formula & symmetry & functional & result \\
\hline
WV & Cmmm, #65 & GGA-PBEsol & conventional cell volume (Z = 6) 170.6 Å³; volume per atom 14.22 Å³ \\
Li2TaNb5O16 & P1 & r2SCAN meta-GGA & conventional cell volume 275.8 Å³; number of formula units Z 1 \\
Pb3Sr & R-3m, #166 & WC & conventional cell volume (hexagonal axes) 1117 Å³; number of formula units Z 9 \\
Sc6TeO12 & R-3, #148 & HSEsol & conventional cell volume (hexagonal axes) 630.4 Å³; number of formula units Z 3; volume per atom 11.06 Å³ \\